First-principles data

When Zr2CuAs in P21/m is calculated with r2SCAN, the total magnetic moment per formula unit is 0.00 μB. We ran r2SCAN+rVV10 on monoclinic FeV2TeS5 in Cm, #8 (remark: another spin order may be lower) and found that its magnetic moment per formula unit is 2.03 μB. When Cs2Se2O7 in P21 is calculated with r2SCAN, the net magnetic moment per f.u. is 0.00 μB. When orthorhombic MoP in Pnma, #62 is calculated with r2SCAN, the net magnetic moment is 0.00 μB per formula unit. When hexagonal UTa3C2N2 in P6_3/mmc, #194 is calculated with r2SCAN (remark: the magnetic order is undecided), the net magnetic moment is 2.52 μB per formula unit. When CoPd5I2 in I4/mmm is calculated with r2SCAN (remark: another spin order may be lower), the magnetic moment per formula unit is 4.24 μB. When monoclinic CaVO3 in P2_1/c, #14 is calculated with r2SCAN+U, the magnetic moment is 1.0 μB per formula unit. We ran r2SCAN+rVV10 on marcasite-type RuTe2 and found that its total spin moment per formula unit is 0.00 μB. When LiOsF6 in R-3 is calculated with LC-ωPBE (remark: other calculations of this phase find no net moment), the total spin moment per formula unit is 3.00 μB. When tetragonal Ta2CoRu5B2 in P4/mbm, #127 is calculated with r2SCAN, the net magnetic moment per f.u. is 3.52 μB. When tetragonal Ca3MnReSe7 in I4mm, #107 is calculated with revPBE (remark: another spin order may be lower), the magnetic moment is 4.19 μB per formula unit. We ran r2SCAN+rVV10 on Mg2MnPI3 in P3m1 and found that its total spin moment per formula unit is 0.00 μB. We ran r2SCAN on rhombohedral Ba2CuHg in R3m, #160 and found that its total spin moment is 0.00 μB/formula unit. When tetragonal PtPd3Mn4 in I4/mmm, #139 is calculated with HSE06, the magnetic moment per formula unit is 0.00 μB. We ran LDA on L12 Ni3Al and found that its magnetic moment per formula unit is 0.47 μB. When Mg2VB6 in P6/mmm is calculated with r2SCAN, the total spin moment is 0.00 μB/formula unit. We ran r2SCAN on cubic Fe2MnPt in Fm-3m, #225 (remark: another spin order may be lower) and found that its total magnetic moment per formula unit is 10.11 μB. We ran r2SCAN on Y2SnTe in R-3m and found that its magnetic moment is 0.00 μB per formula unit. When trigonal Ta2Ti3C2N3 in P3m1, #156 is calculated with r2SCAN+SOC (remark: another spin order may be lower), the magnetic moment is 2.17 μB/formula unit. When orthorhombic LiBaCl3 in Ama2, #40 is calculated with BEEF-vdW, the net moment per formula unit is 0.00 μB. We ran PBEsol on cubic MnRhAgSn in F-43m, #216 (remark: another spin order may be lower) and found that its total magnetic moment is 3.96 μB per formula unit. We ran PBE+U on monoclinic Li6Mn2CoO6 in C2/c, #15 and found that its total magnetic moment is 0.00 μB per formula unit. We ran r2SCAN on tetragonal Ti2CoIr2AgAl2 in P-4m2, #115 and found that its total spin moment is 0.00 μB per formula unit. When trigonal Li3Sr2NbP4 in P-3m1, #164 is calculated with HSE06, the magnetic moment is 0.00 μB per formula unit. We ran r2SCAN+rVV10 on monoclinic Ti(NO3)4 in P2_1/c, #14 and found that its total spin moment per formula unit is 0.00 μB. When tetragonal MnF3 in I4/mcm, #140 is calculated with r2SCAN+U, the total magnetic moment is 4.0 μB/formula unit. We ran r2SCAN on rhombohedral BiSc3(BO3)4 in R3, #146 and found that its total magnetic moment is 0.00 μB/formula unit. When rhombohedral YCrO3 in R-3c, #167 is calculated with PBEsol (remark: not the ground state), the total magnetic moment is 3.0 μB/formula unit. We ran PBEsol on cubic Mn4Fe7RhSi4 in P-43m, #215 (remark: another spin order may be lower) and found that its net magnetic moment per f.u. is 13.01 μB. When monoclinic KAlH2F2 in Pc, #7 is calculated with r2SCAN+rVV10, the magnetic moment is 0.00 μB/formula unit. When LiBeAl3Si33C36 in Cm is calculated with r2SCAN, the net magnetic moment is 0.00 μB per formula unit. When hexagonal La3Cu2Br2 in P-6m2, #187 is calculated with r2SCAN, the magnetic moment is 0.00 μB per formula unit.